Simulation summary

CuAu-I ordered In₀.₅Ga₀.₅As (P4̄m2) was studied in PBEsol, where its lowest optical phonon at the zone centre (negative if imaginary) equals 57.35 cm⁻¹, its mean linear thermal expansion coefficient at 300 K equals 5.683 10⁻⁶/K, its mean Grüneisen parameter at 300 K equals 0.676, its heat capacity at constant pressure at 300 K equals 47.30 J/(mol K) and its entropy at 298.15 K equals 72.82 J/(mol K).